Calculated properties

AgRhS₂ (P2₁/m) by DFT (r2SCAN) → total spin moment 0.00 μB/formula unit
InP by DFT (r2SCAN) → net magnetic moment 0.00 μB per formula unit
HgIn3 (R-3m) by DFT (r2SCAN) → net magnetic moment 0.00 μB per formula unit
Tl₂In₁₀SnGe₂Te₁₉ (C2) by r2SCAN+rVV10 → magnetic moment per formula unit 0.00 μB
La₃N₂Br₃ (Cmcm) by DFT (PBE) → total magnetic moment 0.00 μB per formula unit
KCO₃ (P2₁/c) by DFT (r2SCAN) → magnetic moment per formula unit 0.00 μB
Cr2TiS4 (C2/m) by DFT (r2SCAN) → total magnetic moment 7.95 μB per formula unit
TiW (Fd3̄m) by DFT (r2SCAN) → magnetic moment per formula unit 0.8 μB